First-principles data

At the PBE+D3(BJ) level, GaSe (gallium(II) selenide) (P-6m2) shows a unit cell volume (Z = 4) of 195.3 Å³. At the r2SCAN meta-GGA level, ordered Cs0.5K0.5NaTe (P-3m1) shows a unit cell volume (6 atoms) of 226.5 Å³ and a volume per atom of 37.75 Å³. At the r²SCAN+U level, CrB2O4 (P21/c) shows a volume of the conventional unit cell of 137.8 Å³ and a number of atoms in the cell of 14. At the MACE-MPA-0 (machine-learned potential) level, HgZn3S4 (Cm) shows a unit cell volume of 349.4 Å³ and a number of formula units Z of 2. At the r²SCAN+rVV10 level, RbNa3Ag2Bi2 (Pm) shows a conventional cell volume of 240.2 Å³ and a number of formula units Z of 1. At the optB88-vdW level, Fe2Cr3O8 (R3m) shows a volume of the unit cell (hexagonal axes) of 416.6 Å³, a number of formula units Z of 3 and a volume per atom of 10.68 Å³. According to r²SCAN+D3(BJ), AlGaTe3 (P21/m) has a cell volume V of 319.9 Å³ and a number of formula units Z of 2. According to SevenNet-0 (machine-learned potential), KInAs (C2/m) has a unit cell volume of 392.1 Å³ and a number of formula units Z of 4.